PBE gives Ge2NiPt (No. 26) a volume of the unit cell (8 atoms) of 121.9 Å³. PBEsol gives NiSbYb half-Heusler a conventional cell volume (Z = 4) of 245.6 Å³. r2SCAN gives ordered Mg0.5Cd0.5Te (No. 8) a unit cell volume (32 atoms) of 1104 Å³. TPSS gives S3W (No. 221) a cell volume (4 atoms) of 102.4 Å³.